First-principles data

GaZn₃B₆PO₁₂ in R3m, rhombohedral, holes / HSE06+SOC / (PF/τ)_max (300 K): 25 ×10¹⁰ W/(m K² s) / (PF/τ)_max (600 K): 26 ×10¹⁰ W/(m K² s) / (PF/τ)_max (900 K): 22 ×10¹⁰ W/(m K² s)
Ba3Zn5In2O11 in F-43m, electrons / HSE06+SOC / (PF/τ)_max (300 K): 2.2 ×10¹⁰ W/(m K² s) / (PF/τ)_max (600 K): 6.2 ×10¹⁰ W/(m K² s) / (PF/τ)_max (900 K): 11 ×10¹⁰ W/(m K² s)
cinnabar mercury(II) telluride, electron transport / HSE06+SOC / maximum power factor divided by relaxation time at room temperature with a Seebeck coefficient magnitude of at least 100 μV/K: 11 ×10¹⁰ W/(m K² s)
Sc₂Cu₂Ba₃O₅S₂ in I4/mmm, tetragonal, holes / r²SCAN+SOC / (PF/τ)_max (300 K): 9.1 ×10¹⁰ W/(m K² s) / (PF/τ)_max (600 K): 17 ×10¹⁰ W/(m K² s) / (PF/τ)_max (900 K): 23 ×10¹⁰ W/(m K² s)
Sr3WO6 in P21/c, electrons / HSE06+SOC / (PF/τ)_max (300 K): 9.0 ×10¹⁰ W/(m K² s) / (PF/τ)_max (600 K): 23 ×10¹⁰ W/(m K² s) / (PF/τ)_max (900 K): 31 ×10¹⁰ W/(m K² s)
BiNa₃O₃ in I4̄3m, cubic, electron transport / HSE06+SOC (remark: The electrons are so heavy that they may hop rather than move in bands, which the calculation assumes) / (PF/τ)_max (300 K): 4.5 ×10¹⁰ W/(m K² s) / (PF/τ)_max (600 K): 3.6 ×10¹⁰ W/(m K² s) / (PF/τ)_max (900 K): 3.4 ×10¹⁰ W/(m K² s)
ScInSe2 in R-3m, electrons / r²SCAN+SOC (remark: The undoped crystal's own electrons and holes change the coefficient by 10 μV/K or more up to 10¹⁸ per cm³ at 300 K, up to 10²⁰ at 600 K and up to 10²⁰ at 900 K, and the second set's often at heavier doping and lower temperature too. Those values, of which some even have their sign reversed, hang on the gap, and on giving electrons and holes the same relaxation time. r2SCAN usually makes a gap too narrow. HSE06 gives these bands a gap of 0.44 eV) / (PF/τ)_max (300 K): 21 ×10¹⁰ W/(m K² s) / (PF/τ)_max (600 K): 61 ×10¹⁰ W/(m K² s) / (PF/τ)_max (900 K): 92 ×10¹⁰ W/(m K² s)
C₁₂H₂₄MgO₂ in P1̄, triclinic, electron transport / HSE06+SOC / (PF/τ)_max (300 K): 7.6 ×10¹⁰ W/(m K² s) / (PF/τ)_max (600 K): 11 ×10¹⁰ W/(m K² s) / (PF/τ)_max (900 K): 12 ×10¹⁰ W/(m K² s)